Calculated properties

When tetra-auricupride (CuAu) is calculated with r2SCAN, the work of adhesion to the (001) face of MgO calculated with the r²SCAN meta-GGA is 1.16 J m-2.